Formula	Symmetry	Functional	Calculated energy gap including spin-orbit interaction [eV]
Hf2Ti3In	Pmc21, No. 26	r2SCAN meta-GGA	0.00
Pb4HgSe5	I4/mmm	HSE06 hybrid DFT	0.00